1. NBrO3 in C2: r2SCAN+D4 unit cell volume (10 atoms) 165.6 Å³
2. ZrSe2 in P-3m1: DFT (LDA) unit cell volume (Z = 1) 69.82 Å³